Computed values

Crystal & Space group & Case & Theory & Remark & Result \\
\hline
orthorhombic Cu3NbTe2Se2 & #35 & - & r²SCAN+rVV10 & - & Nb-site V_zz 1.05 ×10²¹ V/m²; asymmetry parameter η of the Nb EFG tensor 0.43; Nb NQCC (absolute value) 8.15 MHz; highest-frequency Nb NQR line 1.34 MHz; Te-site V_zz -9.32 ×10²¹ V/m²; asymmetry parameter η of the Te EFG tensor 0.05 \\
trigonal Ca3Pd2Zn2As4 & #164 & - & r2SCAN & - & Drude plasma frequency 3.58 eV; rms Fermi velocity ⟨v_F²⟩^(1/2) 5.17 ×10⁵ m/s; resistivity–mean free path product (ρλ) 27.5 ×10⁻¹⁶ Ω m²; min. plasma freq. 0.64 eV; ω_p,max 4.36 eV; ρ × λ (best axis) 18.6 ×10⁻¹⁶ Ω m² \\
orthorhombic CaSn2Se3 & #71 & - & r2SCAN & - & orientationally averaged effective hole mass (harmonic average) 0.143 m₀ \\
triclinic C16H11ClO2 & #2 & - & r²SCAN+rVV10 & - & average volume per atom 9.8 Å3/atom \\
monoclinic TeSe2 & #4 & conduction-band electrons & HSE06 with spin–orbit coupling & - & peak τ-scaled power factor σS²/τ at 300 K under the constraint abs(S) ≥ 100 μV K⁻¹ 11 ×10¹⁰ W/(m K² s) \\
tetragonal ScIrFeB2 & #119 & - & RPA@PBEsol & doubtful: it includes the strain energy of another functional's geometry & ΔH_f -0.57 eV per atom \\
monoclinic zirconium trisulfide & #11 & N_S defect, Wyckoff 2e, fractional coordinates (0.63, 0.25, 0.83), defect formation energy minimized over allowed chemical potentials & r²SCAN+rVV10 with HSE06 band edges & - & energy of formation for net charge +2 with the electron chemical potential at the VBM 1.81 eV; energy of formation for net charge +1 with the electron chemical potential at the VBM 1.92 eV; energy of formation for net charge 0 with the electron chemical potential at the VBM 2.51 eV; energy of formation for net charge -1 with the electron chemical potential at the VBM 3.76 eV \\
monoclinic Fe4NiIr2 & #15 & - & r2SCAN & - & nearest-neighbour Fe–Fe distance 2.42 Å; nearest-neighbour bond length d(Fe–Ni) 2.47 Å; nearest-neighbour bond length d(Fe–Ir) 2.56 Å \\
tetragonal Mg2SeS & #115 & p-type carriers & r²SCAN with spin–orbit coupling & - & Seebeck coefficient α for a doping density of 1e+18/cm³ at 300 K 613 uV/K; Seebeck coefficient α for a doping density of 1e+19/cm³ at 300 K 420 uV/K; Seebeck coefficient α for a doping density of 1e+20/cm³ at 300 K 254 uV/K; Seebeck coefficient α for a doping density of 1e+21/cm³ at 300 K 136 uV/K \\
orthorhombic CdZnS2 & #26 & In_Cd defect, under the most favorable growth conditions for the defect & r²SCAN with HSE06 band edges & further charges may be stable & defect formation energy at mid-gap -0.30 eV \\
TaFeB & P-62m & - & r2SCAN & - & Ta 5d electron count per atom (filled states) 3.9; occupied Ta 5d band center relative to the Fermi level -3.38 eV; Fe 3d electron count per atom (filled states) 6.8; occupied Fe 3d band center relative to the Fermi level -2.51 eV; B 2p electron count per atom (filled states) 2.7; occupied B 2p band center relative to the Fermi level -3.92 eV \\
Ba2Cd2As3 & C2/m & holes & r²SCAN with spin–orbit coupling & The undoped crystal's own electrons and holes change the coefficient by 10 μV/K or more up to 10¹⁹ per cm³ at 600 K and up to 10¹⁹ at 900 K, and the second set's often at heavier doping and lower temperature too. Those values, of which some even have their sign reversed, hang on the gap, and on giving electrons and holes the same relaxation time. r2SCAN usually makes a gap too narrow. HSE06 gives these bands a gap of 0.65 eV & Seebeck coefficient α for a doping density of 1e+18/cm³ at 300 K 480 uV/K; Seebeck coefficient α for a doping density of 1e+19/cm³ at 300 K 283 uV/K; Seebeck coefficient α for a doping density of 1e+20/cm³ at 300 K 97 uV/K; Seebeck coefficient α for a doping density of 1e+21/cm³ at 300 K -8 uV/K \\
monoclinic Ti3Co7 & #12 & at a pressure of 10 GPa & vdW-DF-cx & - & D(E) averaged from about 0.2 eV below to about 0.2 eV above E_F 1.060 states/eV per atom \\
monoclinic Hf2Ti4C3S3 & #15 & - & r2SCAN & - & Hf-site V_zz -1.80 ×10²¹ V/m²; asymmetry parameter η of the Hf EFG tensor 0.58; Hf NQCC (absolute value) 147 MHz; highest-frequency Hf NQR line 30.3 MHz \\
rhombohedral sodium lutetium sulfide & #166 & - & PBEsol & - & ΔH_f -1.85 eV per atom \\
Ag3TeS3I & R3m & - & r²SCAN+rVV10 & - & energy above the convex hull 21 meV atom⁻¹; cohesive energy E_c 2.95 eV per atom; mass density 5.37 g/cm³; formation energy per atom including spin-orbit coupling -0.102 eV per atom \\
Pd4AgSn & - & film, in (100) orientation,, thickness t ≈ 8 Å (ordered-cell indices), Cu substitution at the outermost Pd sites & HSE12 & - & calculated electronic band gap 0.00 eV \\
tetragonal BaRuZn2Ga & #123 & - & r2SCAN & - & nearest-neighbour bond length d(Ru–Ga) 2.39 Å; nearest-neighbour bond length d(Ru–Zn) 2.45 Å; nearest-neighbour bond length d(Ba–Zn) 3.42 Å \\
BaAg2GaSe4 & I222 & - & r²SCAN+rVV10 & - & unscreened intraband plasma energy 2.02 eV; lowest principal unscreened plasma frequency 1.78 eV; lowest plasmon energy 13.82 eV; absorptance averaged over the solar spectrum in the opaque limit 76 %; T_lum (film thickness 10 nm) 78 %; energy width ΔE of the hyperbolic window 0.00 eV \\
orthorhombic LaMg2Ag & #63 & - & r2SCAN & - & small-sphere absorption in water over the 400–700 nm range 23 μm²/μm³; small-sphere absorption in water over the 700–1350 nm range 4.2 μm²/μm³ \\
hexagonal KSnAs & #186 & (0001)-oriented surface & r2SCAN & - & specific surface energy 0.44 J m-2 \\
trigonal HgMnTeO6 & #149 & - & r²SCAN+U shifted to the HSE06 gap & - & ordinary refractive index at 589 nm 2.40; index of refraction along c at a wavelength of 589 nm 2.25 \\
rhombohedral La6RuIr2Pt & #146 & - & r2SCAN & - & average volume per atom 30.1 Å3/atom \\
wurtz-stannite Cu2HgSiSe4 & - & neutral V_Se defect, 2a site (0, 0.65, 0.41), Se-rich conditions & r2SCAN & ends as Hg on Se's site beside a vacancy of Hg & ΔE_f without atomic relaxation 3.42 eV; total moment difference (final − initial) 0.0 μ_B \\